Formula  Space group  Theory  Result
monoclinic TiMo8  No. 12  DFT-PBEsol  unit cell volume (Z = 2) 275.2 Å³; volume per atom 15.29 Å³
tetragonal Cs5AuBr4  No. 139  MACE-MPA-0 (machine-learned potential)  volume of the unit cell 983.4 Å³; number of formula units Z 2
InGaS3  Cmc21  SevenNet-l3i5+D3(BJ) (machine-learned potential)  unit cell volume 443.2 Å³; number of atoms in the cell 20
rhombohedral Ca2Zr7O16  No. 148  DFT-r2SCAN  unit cell volume (hexagonal axes) 931.5 Å³; number of formula units Z 3; volume per atom 12.42 Å³
monoclinic Ti3WN6  No. 8  DFT-r2SCAN  cell volume (Z = 16) 2070 Å³
tetragonal Ba2S3  No. 109  PET-OMat-S+D3(BJ) (machine-learned potential)  conventional cell volume (20 atoms) 571.3 Å³
tetragonal InCrFCl2  No. 123  CHGNet 0.3.0 (machine-learned potential)  unit cell volume (Z = 1) 114.9 Å³
PdTl2Br2Cl4  I4/mmm  SevenNet-l3i5 (machine-learned potential)  conventional cell volume (18 atoms) 520.4 Å³